We ran PBEsol on rhombohedral SrAl2HfO6 in R32, no. 155 and found that its volume of the unit cell (hexagonal axes) is 304.7 Å³, its number of formula units Z is 3 and its volume per atom is 10.16 Å³.
When monoclinic PWO in P2/c, no. 13 is calculated with r²SCAN+rVV10, the volume of the unit cell is 178.0 Å³ and the number of atoms in the cell is 12.